Calculated properties

Q: What does r2SCAN shifted to the HSE06 gap + SOC give for K3Bi2(AsO4)3 (space group C2/c, no. 15)?
A: The RI (long-wavelength limit) is 1.88, the electronic part of the relative permittivity (ε_el) is 3.53, the real part of the complex refractive index at 589 nm is 1.93, the birefringence Δn at long wavelengths is 0.020, the birefringence at 589 nm is 0.019 and the Abbe coefficient is 26.

Task: estimate the r2SCAN+U shifted to the HSE06 gap result for FeV(P2O7)2 (space group P1, no. 1).
Answer: RI (long-wavelength limit) 1.95, electronic part of the relative permittivity (ε_el) 3.82, real part of the complex refractive index at 589 nm 2.16, birefringence Δn at long wavelengths 0.180, birefringence at 589 nm 0.334 and direct absorption onset at α = 1 μm⁻¹ 2.35 eV

Task: estimate the r2SCAN shifted to the HSE06 gap result for Ra3MgTa2O9 (radium magnesium tantalum oxide) (space group P-3m1, no. 164).
Answer: RI (long-wavelength limit) 2.05, electronic part of the relative permittivity (ε_el) 4.20, real part of the complex refractive index at 589 nm 2.09, birefringence Δn at long wavelengths 0.018, birefringence at 589 nm 0.020 and Abbe coefficient 37

Task: estimate the r2SCAN shifted to the HSE06 gap result for Na3Li2TcO6 (sodium lithium technetium oxide) (space group C2/m, no. 12).
Answer: RI (long-wavelength limit) 2.31, electronic part of the relative permittivity (ε_el) 5.33, real part of the complex refractive index at 589 nm 2.57, birefringence Δn at long wavelengths 0.101, birefringence at 589 nm 0.159 and direct absorption onset at α = 1 μm⁻¹ 2.86 eV

Q: What does r2SCAN+rVV10 shifted to the HSE06 gap give for Fr3NaBr4 (francium sodium bromide) (space group Cmmm, no. 65)?
A: The RI (long-wavelength limit) is 1.67, the electronic part of the relative permittivity (ε_el) is 2.78, the real part of the complex refractive index at 589 nm is 1.70, the birefringence Δn at long wavelengths is 0.002, the birefringence at 589 nm is 0.003 and the Abbe coefficient is 35.

Task: estimate the r2SCAN+rVV10 shifted to the HSE06 gap result for BiSeCl (space group Pnma).
Answer: RI (long-wavelength limit) 2.91, electronic part of the relative permittivity (ε_el) 8.45, real part of the complex refractive index at 589 nm 3.23, birefringence Δn at long wavelengths 0.234, birefringence at 589 nm 0.302 and direct absorption onset at α = 1 μm⁻¹ 2.58 eV

Q: What does r2SCAN+U+rVV10 shifted to the HSE06 gap give for Na2Ag2NiCl6 (sodium silver nickel chloride) (space group C2/m, no. 12)?
A: The RI (long-wavelength limit) is 1.85, the electronic part of the relative permittivity (ε_el) is 3.41, the real part of the complex refractive index at 589 nm is 1.89, the birefringence Δn at long wavelengths is 0.046, the birefringence at 589 nm is 0.068 and the Abbe coefficient is 24.

Q: What does r2SCAN+rVV10 shifted to the HSE06 gap give for C16H32CoN6O14 (space group P-1, no. 2)?
A: The RI (long-wavelength limit) is 1.63, the electronic part of the relative permittivity (ε_el) is 2.66, the real part of the complex refractive index at 589 nm is 1.65, the birefringence Δn at long wavelengths is 0.223, the birefringence at 589 nm is 0.244 and the Abbe coefficient is 39.

Task: estimate the r2SCAN shifted to the HSE06 gap result for Ag5VS4Cl2 (space group Amm2).
Answer: RI (long-wavelength limit) 2.87, electronic part of the relative permittivity (ε_el) 8.22, real part of the complex refractive index at 589 nm 3.54, birefringence Δn at long wavelengths 0.303, birefringence at 589 nm 0.578 and direct absorption onset at α = 1 μm⁻¹ 1.25 eV

Task: estimate the r2SCAN shifted to the HSE06 gap result for Ba2Ho(BO3)2Cl (space group P21/m, no. 11).
Answer: RI (long-wavelength limit) 1.75, electronic part of the relative permittivity (ε_el) 3.05, real part of the complex refractive index at 589 nm 1.77, birefringence Δn at long wavelengths 0.065, birefringence at 589 nm 0.068 and Abbe coefficient 55

Task: estimate the r2SCAN shifted to the HSE06 gap + SOC result for Li3AtCl2 (space group Imm2, no. 44).
Answer: RI (long-wavelength limit) 1.77, electronic part of the relative permittivity (ε_el) 3.13, real part of the complex refractive index at 589 nm 1.81, birefringence Δn at long wavelengths 0.020, birefringence at 589 nm 0.026 and Abbe coefficient 25

Q: What does r2SCAN+rVV10 shifted to the HSE06 gap give for ordered LaI0.5Cl2.5 (space group Pm, no. 6)?
A: The RI (long-wavelength limit) is 1.97, the electronic part of the relative permittivity (ε_el) is 3.89, the real part of the complex refractive index at 589 nm is 2.02, the birefringence Δn at long wavelengths is 0.050, the birefringence at 589 nm is 0.056 and the Abbe coefficient is 29.

Q: What does r2SCAN+rVV10 shifted to the HSE06 gap give for Cs3La2CeS6 (cesium lanthanum cerium sulfide) (space group C2/m, no. 12)?
A: The RI (long-wavelength limit) is 1.99, the electronic part of the relative permittivity (ε_el) is 3.97, the real part of the complex refractive index at 589 nm is 2.04, the birefringence Δn at long wavelengths is 0.064, the birefringence at 589 nm is 0.073 and the Abbe coefficient is 27.

Q: What does r2SCAN+rVV10 shifted to the HSE06 gap give for K3LaBi2S6 (space group C2/m)?
A: The RI (long-wavelength limit) is 2.52, the electronic part of the relative permittivity (ε_el) is 6.34, the real part of the complex refractive index at 589 nm is 2.73, the birefringence Δn at long wavelengths is 0.202, the birefringence at 589 nm is 0.273 and the Abbe coefficient is 9.4.

Q: What does r2SCAN+rVV10 shifted to the HSE06 gap give for Rb2PaBr2Cl4 (space group I4/mmm, no. 139)?
A: The RI (long-wavelength limit) is 1.69, the electronic part of the relative permittivity (ε_el) is 2.86, the real part of the complex refractive index at 589 nm is 1.71, the birefringence Δn at long wavelengths is 0.021, the birefringence at 589 nm is 0.023 and the Abbe coefficient is 44.

Task: estimate the r2SCAN+rVV10 shifted to the HSE06 gap result for Ba2Ca2Sb2Se (space group I4/mmm).
Answer: RI (long-wavelength limit) 2.93, electronic part of the relative permittivity (ε_el) 8.56, real part of the complex refractive index at 589 nm 3.74, birefringence Δn at long wavelengths 0.152, birefringence at 589 nm 0.125 and direct absorption onset at α = 1 μm⁻¹ 1.12 eV

Task: estimate the r2SCAN+U shifted to the HSE06 gap result for Rb4U3O10 (rubidium uranium oxide) (space group Cmmm, no. 65).
Answer: RI (long-wavelength limit) 1.96, electronic part of the relative permittivity (ε_el) 3.85, real part of the complex refractive index at 589 nm 2.01, birefringence Δn at long wavelengths 0.021, birefringence at 589 nm 0.016 and Abbe coefficient 26

Task: estimate the r2SCAN shifted to the HSE06 gap result for TlIn2F7 (thallium indium fluoride) (space group Cmmm, no. 65).
Answer: RI (long-wavelength limit) 1.62, electronic part of the relative permittivity (ε_el) 2.62, real part of the complex refractive index at 589 nm 1.64, birefringence Δn at long wavelengths 0.009, birefringence at 589 nm 0.012 and Abbe coefficient 43

Task: estimate the r2SCAN+rVV10 shifted to the HSE06 gap result for BaYAuTeSe2 (space group Cmcm, no. 63).
Answer: RI (long-wavelength limit) 2.77, electronic part of the relative permittivity (ε_el) 7.66, real part of the complex refractive index at 589 nm 3.12, birefringence Δn at long wavelengths 0.088, birefringence at 589 nm 0.171 and direct absorption onset at α = 1 μm⁻¹ 1.79 eV

Task: estimate the r2SCAN shifted to the HSE06 gap result for AlTi3S6 (space group P-1).
Answer: RI (long-wavelength limit) 4.49, electronic part of the relative permittivity (ε_el) 20.2, birefringence Δn at long wavelengths 2.435, birefringence at 589 nm 2.042 and direct absorption onset at α = 1 μm⁻¹ 0.84 eV

Q: What does r2SCAN+rVV10 shifted to the HSE06 gap give for Cs4RbKAs2 (cesium rubidium potassium arsenide) (space group P-6m2, no. 187)?
A: The RI (long-wavelength limit) is 2.66, the electronic part of the relative permittivity (ε_el) is 7.07, the real part of the complex refractive index at 589 nm is 2.21, the birefringence Δn at long wavelengths is 0.047, the birefringence at 589 nm is 0.358 and the direct absorption onset at α = 1 μm⁻¹ is 0.97 eV.

Task: estimate the r2SCAN shifted to the HSE06 gap result for K5O2Cl (space group I4/mcm, no. 140).
Answer: RI (long-wavelength limit) 1.69, electronic part of the relative permittivity (ε_el) 2.85, real part of the complex refractive index at 589 nm 1.79, birefringence Δn at long wavelengths 0.077, birefringence at 589 nm 0.084 and direct absorption onset at α = 1 μm⁻¹ 2.31 eV

Task: estimate the r2SCAN shifted to the HSE06 gap result for K2AgCuF6 (potassium silver copper fluoride) (space group Fm-3m, no. 225).
Answer: RI (long-wavelength limit) 2.63, electronic part of the relative permittivity (ε_el) 6.89, real part of the complex refractive index at 589 nm 1.65, direct absorption onset at α = 1 μm⁻¹ 1.23 eV, calculated energy difference ΔE (absorption onset minus band gap) 0.00 eV and direct absorption onset at α = 10 μm⁻¹ 1.55 eV

Q: What does r2SCAN+rVV10 shifted to the HSE06 gap give for IBrCl2 (space group P-1, no. 2)?
A: The RI (long-wavelength limit) is 2.29, the electronic part of the relative permittivity (ε_el) is 5.26, the real part of the complex refractive index at 589 nm is 2.48, the birefringence Δn at long wavelengths is 0.923, the birefringence at 589 nm is 1.155 and the direct absorption onset at α = 1 μm⁻¹ is 2.84 eV.

Q: What does r2SCAN shifted to the HSE06 gap give for SrCa2ZnF8 (strontium calcium zinc fluoride) (space group P2/m, no. 10)?
A: The RI (long-wavelength limit) is 1.48, the electronic part of the relative permittivity (ε_el) is 2.20, the real part of the complex refractive index at 589 nm is 1.49, the birefringence Δn at long wavelengths is 0.011, the birefringence at 589 nm is 0.012 and the Abbe coefficient is 98.

Q: What does r2SCAN+rVV10 shifted to the HSE06 gap give for C10H20ClNO3 (space group Cc)?
A: The RI (long-wavelength limit) is 1.61, the electronic part of the relative permittivity (ε_el) is 2.58, the real part of the complex refractive index at 589 nm is 1.62, the birefringence Δn at long wavelengths is 0.031, the birefringence at 589 nm is 0.032 and the Abbe coefficient is 67.

Q: What does r2SCAN+rVV10 shifted to the HSE06 gap give for NH4B6PO10(OH)4·H2O (space group P-1)?
A: The RI (long-wavelength limit) is 1.51, the electronic part of the relative permittivity (ε_el) is 2.27, the real part of the complex refractive index at 589 nm is 1.51, the birefringence Δn at long wavelengths is 0.084, the birefringence at 589 nm is 0.086 and the Abbe coefficient is 94.

Task: estimate the r2SCAN shifted to the HSE06 gap result for intermetallic Rb2HgPb (space group Cmcm, no. 63).
Answer: RI (long-wavelength limit) 3.72, electronic part of the relative permittivity (ε_el) 13.9, real part of the complex refractive index at 589 nm 2.88, birefringence Δn at long wavelengths 0.862, birefringence at 589 nm 1.505 and direct absorption onset at α = 1 μm⁻¹ 0.66 eV

Task: estimate the r2SCAN shifted to the HSE06 gap result for NaNpF5 (sodium neptunium fluoride) (space group C2/c, no. 15).
Answer: RI (long-wavelength limit) 1.43, electronic part of the relative permittivity (ε_el) 2.05, real part of the complex refractive index at 589 nm 1.44, birefringence Δn at long wavelengths 0.041, birefringence at 589 nm 0.041 and Abbe coefficient 66

Q: What does r2SCAN+U shifted to the HSE06 gap give for Fe2AlO4 (iron aluminum oxide) (space group P4122, no. 91)?
A: The RI (long-wavelength limit) is 2.04, the electronic part of the relative permittivity (ε_el) is 4.14, the real part of the complex refractive index at 589 nm is 2.12, the birefringence Δn at long wavelengths is 0.012, the birefringence at 589 nm is 0.013 and the direct absorption onset at α = 1 μm⁻¹ is 3.09 eV.

Q: What does r2SCAN+rVV10 shifted to the HSE06 gap give for YAgSe2 (yttrium silver selenide) (space group P3m1, no. 156)?
A: The RI (long-wavelength limit) is 2.62, the electronic part of the relative permittivity (ε_el) is 6.85, the real part of the complex refractive index at 589 nm is 2.87, the birefringence Δn at long wavelengths is 0.007, the birefringence at 589 nm is 0.006 and the direct absorption onset at α = 1 μm⁻¹ is 2.72 eV.

Task: estimate the r2SCAN shifted to the HSE06 gap result for AgZn2AlSe4 (silver zinc aluminum selenide) (space group I-42m, no. 121).
Answer: RI (long-wavelength limit) 2.46, electronic part of the relative permittivity (ε_el) 6.03, real part of the complex refractive index at 589 nm 2.65, birefringence Δn at long wavelengths 0.017, birefringence at 589 nm 0.009 and direct absorption onset at α = 1 μm⁻¹ 2.32 eV